At the r2SCAN+rVV10 level, BiRuSe (P2_1/c, no. 14) shows a unit-cell volume of 251.4 Å³, a number of atoms in the cell of 12 and a volume per atom of 20.95 Å³.